## C$_{2}$Cl$_{4}$N$_{3}$P (space group Cmcm)
evGW0@r2SCAN results
calculated smallest direct gap: 6.753 eV

## BeTe (space group F-43m), +0.8% biaxial strain in the (111) plane
HSE results
calculated smallest direct gap: 4.387 eV
hole mass (harmonic mean over directions): 0.289 m_e
energy relative to the unstrained cell: 1.285 meV/atom
mean in-plane stress, positive in tension: 1.142 GPa
lab value: unstrained BeTe (F-43m): smallest direct gap 4.2 eV